Calculated properties

Q: What does DFT-r2SCAN give for tetragonal Mg-Pd-In compound MgPd₁₂In₃ in P4/mmm?
A: The ρλ figure of merit along the worst transport axis is 16.3 ×10⁻¹⁶ Ω m².

Q: What does r2SCAN+rVV10 give for monoclinic tin selenide SnSe₃ in P2₁/m?
A: The interlayer sliding barrier is 29.04 meV/Å² and the energy barrier for interlayer sliding at the more resistant gap if two exist is 29.04 meV/Å².

Q: What does r2SCAN+rVV10 give for orthorhombic Mg-Bi compound MgBi₂ in Cmcm?
A: The absorption cross section per unit volume of a small sphere in water from 400 to 700 nm is 13 μm²/μm³ and the absorption cross section per unit volume of a small sphere in water from 700 to 1350 nm is 3.2 μm²/μm³.

Task: estimate the r2SCAN+rVV10 result for the F4̄3m InSb(111)A/Pnma PbBr₂(001) interface.
Answer: shortest distance across the interface 2.66 Å

Task: estimate the DFT-r2SCAN result for N on O's site next to Si on Al's site in rhombohedral LaAlO3 in R-3c.
Answer: metastable (4+/3+) CTL above the VBM 0.49 eV, metastable (3+/2+) CTL above the VBM 0.09 eV and metastable (2+/+) CTL above the VBM 0.43 eV

Task: estimate the r2SCAN+rVV10 result for orthorhombic uranyl hydroxide in Cmce (T/K = 300).
Answer: cutoff frequency for 50% of the phonon heat transport 54 1/cm

Q: What does DFT-r2SCAN give for TiCrSi4 in P2?
A: The C11 is 359 GPa, the C12 is 57.4 GPa, the C13 is 56.4 GPa, the C22 is 418 GPa, the C23 is 55.4 GPa and the C33 is 331 GPa.

Q: What does DFT-PBEsol give for Nb2AlMo in P4/mmm?
A: The second-order elastic constant C13 is 151.4 GPa, the second-order elastic constant C33 is 230.9 GPa, the second-order elastic constant C44 is 82.94 GPa, the directionally averaged bare plasma frequency is 4.332 eV, the unscreened plasma energy in the basal plane is 4.616 eV and the Drude plasma energy ħω_p along the c axis is 3.697 eV.

Q: What does DFT-r2SCAN give for an orthorhombic scandium rhodium silicide ScRh₄Si₂(001) slab in Pnma (same facet, different termination)?
A: The E_surf is 2.0 J/m^2.

Q: What does r2SCAN+rVV10 shifted to the HSE06 gap give for monoclinic NiB₁₂H₁₂ in C2/c?
A: The refractive index along c* at a wavelength of 589 nm is 1.79, the refractive index at 589 nm for light polarized along b is 1.79 and the a-axis refractive index at 589 nm is 1.97.

Q: What does r2SCAN+rVV10 give for Sn(100) on MgF2(101) (rutile structure) (remark: this method failed a lab check: a work of adhesion's change between two substrates)?
A: The W_sep is 0.37 J/m^2, the W_ad (capped at 2γ_metal) is 0.37 J/m^2 and the contact angle θ is 112 degrees.

Q: What does DFT-HSE06 give for NiGaO3 in P63/mmc (remark: doubtful: the run may have ended in a false, metastable or unconverged electronic or spin state)?
A: The minimum optical phonon frequency ω_min at the Γ point (imaginary modes negative) is -1231 1/cm.